First-principles data

Within PET-OMAD-S+D3(BJ) (machine-learned potential), monoclinic C$_{14}$H$_8$S$_2$ in P2$_1$/c is found to have a unit cell volume (48 atoms) of 492.9 Å³.

cubic Au in Fm$\bar{3}$m was studied in DFT-r2SCAN, where its volume of the conventional unit cell equals 70.24 Å³ and its number of atoms in the cell equals 4.